DFT results

orthorhombic Al4AuPt5Ca2 in Cmmm by r2SCAN -> highest zone-centre vibration of the computed cell 424.5 cm⁻¹
tetragonal ScRbF2Br2 in P4/mmm by r²SCAN+D3(BJ) -> highest zone-centre vibration of the computed cell 564.5 cm⁻¹
cubic ordered PuAs0.25P0.75 in Pm-3m by SevenNet-0 (machine-learned potential) -> highest zone-centre vibration of the computed cell 184.4 cm⁻¹, energy of mixing from PuAs and PuP in the Fm-3m structure 42.47 meV/atom
GeSe in Pmmn by rVV10 -> highest zone-centre vibration of the computed cell 130.0 cm⁻¹